DFT results

## C11H17F3N2O2 [P-1]
r2SCAN+rVV10 results
hole mass (at 11° from a): 1.9 m_e
hole mass (at 11° from the normal to the ac plane): 4.5 m_e

## RbSO2F [P2_1/m]
r2SCAN meta-GGA results
hole mass (at 22° from [10−1]): 2.5 m_e
hole mass (along [101]): 6.4 m_e
hole mass (along b): 13 m_e

## C20H38N2O8 [P-1]
r2SCAN+rVV10 results
hole mass (at 6° from [011]): 4.5 m_e
hole mass (at 5° from [110]): 8.5 m_e
hole mass (at 22° from [1−11]): 20 m_e

## K2MgP2S6 [P2_1/c]
r2SCAN+rVV10 results
hole mass (at 5° from the normal to the bc plane): 1.2 m_e
hole mass (along b): 1.4 m_e
hole mass (at 5° from c): 17 m_e